Computed values

Crystal; Space group; System; Functional; Result
Br4 Pb1 Tl2; Pbam, No. 55; -; r2SCAN shifted to the HSE06 gap+SOC; "threshold energy for direct absorption of 1 per micrometer 3.06 eV; theoretical onset–gap separation (E_onset − E_gap) 0.18 eV; threshold energy for direct absorption of 10 per micrometer 3.47 eV; direct contribution to the absorption coefficient at 589 nm 0.00 per μm; photovoltaic efficiency limit of a 0.5 μm film from direct optical transitions 4.1 %"
Co3 Dy1 Si2; P6/mmm, No. 191; -; r2SCAN; incompressibility 185 GPa
CrB-type ThRh; -; -; r2SCAN; incompressibility 119 GPa
Cu1 Ga1 Ir1 Zn1; I-4m2, No. 119; (100)-oriented surface, 9.5 Å slab; TM; E_vac − E_F 4.53 eV